Formula	Symmetry	System	Theory	Work function [eV]
Fe2Zn	Immm, orthorhombic	(110) surface plane	DFT-r2SCAN	4.86